{"formula": "Ca2MgTe3", "sg": "Cmcm", "xc": "optB88-vdW", "remark": "doubtful: it includes the strain energy of another functional's geometry", "MgTe–CaTe mixing energy (P63mc endmembers as reference) [meV atom⁻¹]": 36.25}